1. Ba2LaInS5 (Cmc21, no. 36): r2SCAN and r2SCAN+rVV10 refractive indices for light polarised (along a) 2.372, refractive indices for light polarised (along b) 2.327, refractive indices for light polarised (along c) 2.297
2. Mg2CdZnSe4 (I-42m): r2SCAN and r2SCAN+rVV10 refractive indices for light polarised (across c) 2.295, refractive indices for light polarised (along c) 2.259
3. SrAg2SiSe2S2 (C2, no. 5): DFT-r2SCAN refractive indices for light polarised (at θ = 60° from z and φ = 0° from x) 2.343, refractive indices for light polarised (at θ = 30° from z and φ = 180° from x) 2.510, refractive indices for light polarised (along b) 2.589
4. Na2ZnGeO4 (Pc, no. 7): DFT-r2SCAN refractive indices for light polarised (at θ = 1° from z and φ = 0° from x) 1.683, refractive indices for light polarised (along a) 1.698, refractive indices for light polarised (along b) 1.707
5. GeNb2O6 (R3, no. 146): DFT-r2SCAN refractive indices for light polarised (across c) 2.294, refractive indices for light polarised (along c) 2.258
6. RbAg3Cd(CN)6 (P312, no. 149): DFT-r2SCAN refractive indices for light polarised (across c) 1.656, refractive indices for light polarised (along c) 1.707
7. Zn2BeO3 (Imm2): DFT-r2SCAN refractive indices for light polarised (along a) 1.930, refractive indices for light polarised (along b) 1.944, refractive indices for light polarised (along c) 1.949